First-principles data

r2SCAN+SOC predicts that electrons in Cu3N (space group Pm-3m) (remark: The undoped crystal's own electrons and holes change the coefficient by 10 μV/K or more up to 10¹⁸ per cm³ at 300 K, up to 10¹⁹ at 600 K and up to 10²⁰ at 900 K, and the second set's often at heavier doping and lower temperature too. Those values hang on the gap, and on giving electrons and holes the same relaxation time. r2SCAN usually makes a gap too narrow. HSE06 gives these bands a gap of 0.76 eV) has a highest power factor over relaxation time (300 K) of 12 ×10¹⁰ W/(m K² s), a highest power factor over relaxation time (600 K) of 33 ×10¹⁰ W/(m K² s) and a highest power factor over relaxation time (900 K) of 58 ×10¹⁰ W/(m K² s).